Simulation summary

r2SCAN predicts that Ca2Zr5O12 [P1, No. 1] has a unit cell volume (19 atoms) of 239.8 Å³.

PET-OMat-S (machine-learned potential) gives ZnCr2Te4 [Fd-3m, No. 227] a unit cell volume (Z = 8) of 1496 Å³.

PBEsol gives tetragonal scheelite bismuth vanadium tetraoxide a volume of the conventional unit cell of 302.3 Å³ and a number of atoms in the cell of 24.

PBEsol predicts that La2Ni2SnSiP2 [P4mm, No. 99] has a unit cell volume of 160.7 Å³ and a number of formula units Z of 1.

PBEsol predicts that CaHgGeSe3 [P-6, No. 174] has a unit cell volume (Z = 1) of 178.6 Å³.

r2SCAN predicts that TaWAs2 [Imm2] has a unit cell volume (Z = 4) of 267.7 Å³.

r2SCAN gives Mg2GaPN4 [Pmn21, No. 31] a cell volume V (16 atoms) of 175.7 Å³.

r2SCAN predicts that Sr8ZnIn2 [C2/m, No. 12] has a unit cell volume (22 atoms) of 896.3 Å³.

r2SCAN predicts that Zr2TcSi2 [P4/mbm] has a unit cell volume of 167.9 Å³ and a number of formula units Z of 2.

PET-OMat-S (machine-learned potential) gives NiPtAg2O4 [P2/m] a unit-cell volume of 107.4 Å³ and a number of formula units Z of 1.

r²SCAN+U+rVV10 predicts that CoSbF6 [P-3, No. 147] has a volume of the conventional unit cell of 433.6 Å³ and a number of formula units Z of 4.

PET-MAD-S 1.6 (machine-learned potential) predicts that MgAg2TiSe4 [I-4, No. 82] has a cell volume of 416.5 Å³, a number of atoms in the cell of 16 and a volume per atom of 26.03 Å³.

PET-OMAD-S (machine-learned potential) predicts that GeSi3O8 [Cmmm, No. 65] has a cell volume V of 197.7 Å³ and a number of formula units Z of 2.

r²SCAN+D4 gives YTe2S [Cmcm, No. 63] a cell volume (Z = 4) of 430.6 Å³ and a volume per atom of 26.91 Å³.

optPBE-vdW predicts that C12H4I4O2S4 [P-1, No. 2] has a unit cell volume of 461.3 Å³ and a number of atoms in the cell of 26.

r2SCAN gives La5Al2As [I4/mcm] a volume of the conventional unit cell of 944.6 Å³, a number of formula units Z of 4 and a volume per atom of 29.52 Å³.